C15 ZrW2 / PBEsol with spin–orbit coupling / Tc with μ* = 0.10: 0.00 K / Tc with μ* = 0.16: 0.00 K
Ac3Al2TiO9 (C2/m) / r²SCAN+U / average electron effective mass: 1.90 m0
Ge2As2Te5 (P-3m1), V_As, growth conditions most conducive to defect formation / r²SCAN+rVV10 with HSE06 band edges / defect formation energy at mid-gap: -0.71 eV
Au2SnP2 (P-3m1) / HSE06 / theoretical band gap E_g: 0.00 eV
La3Pt2CuAu3 intermetallic (P-62m) / r2SCAN / formation enthalpy: -0.94 eV atom⁻¹
holmium nickel telluride Ho5Ni2Te2 (Cmcm), spin-unpolarized / HSE06 / atomic volume: 25.9 Å³/atom
La3PuO6 (R-3) / r²SCAN+U / principal EFG component V_zz at the La site: -14.4 ×10²¹ V/m² / η_Q(La): 0.37 / magnitude of the La quadrupole coupling constant: 71.8 MHz / highest nuclear quadrupole resonance frequency of lanthanum: 15.2 MHz
B2 rhodium aluminide, electrons / r²SCAN with spin–orbit coupling (remark: The undoped crystal's own electrons and holes change the coefficient by 10 μV/K or more up to 10²¹ per cm³ at 300 K, up to 10²¹ at 600 K and up to 10²¹ at 900 K, and the second set's often at heavier doping and lower temperature too. Those values hang on the overlap, and on giving electrons and holes the same relaxation time. HSE06 gives these bands no gap) / maximum PF/τ at 300 K: 0.95 ×10¹⁰ W/(m K² s) / maximum PF/τ at 600 K: 4.7 ×10¹⁰ W/(m K² s) / maximum PF/τ at 900 K: 12 ×10¹⁰ W/(m K² s)
Fe3Ir intermetallic (Pmmn) / r2SCAN / Fe 3d PDOS at E_F (states/eV/Fe atom): 0.67 / Ir 5d PDOS at E_F (states/eV/Ir atom): 0.36
RuSi4P4 (P1) / r2SCAN / mean linear CTE at 300 K: 4.8 ×10⁻⁶ K⁻¹ / mean coefficient of linear thermal expansion from 300 to 1000 K: 5.8 ×10⁻⁶ K⁻¹ / fully quasi-harmonic thermal expansion coefficient at 300 K: 4.8 ×10⁻⁶ K⁻¹ / thermodynamic Gruneisen parameter (300 K): 0.91 / (∂P/∂T)_V at 300 K: 1.8 MPa/K / relative volume increase due to zero-point motion: 0.50 % of volume
IrCoGa2 intermetallic (P4/mmm) / HSE06 / magnetic moment per atom: 0.25 μB/atom
C14H12Co3N2O12 (P-1) / r²SCAN+rVV10 / 44 component of the elastic stiffness tensor in Voigt notation: 15.8 GPa / 55 component of the elastic stiffness tensor in Voigt notation: 36.2 GPa / 66 component of the elastic stiffness tensor in Voigt notation: 15.4 GPa / 14 component of the elastic stiffness tensor in Voigt notation: -4.3 GPa / 15 component of the elastic stiffness tensor in Voigt notation: -1.1 GPa / 16 component of the elastic stiffness tensor in Voigt notation: 5.2 GPa
Mg3AgGa12 intermetallic (P4/mmm) / r2SCAN / interband ε_2 at 3 eV: 8.1 / interband ε_2 at 5 eV: 2.0
Mg2Ag (P-62m) / r2SCAN / atomic volume: 19.5 Å³/atom
K3ZrSe3 (C2/m) / r²SCAN+rVV10 / mean net atomic charge of K from Bader analysis: 0.81 e / mean net atomic charge of Zr from Bader analysis: 1.60 e / mean net atomic charge of Se from Bader analysis: -1.34 e
Mg4Pd5Sn4 intermetallic (R3m) / r2SCAN / formation enthalpy: -0.60 eV atom⁻¹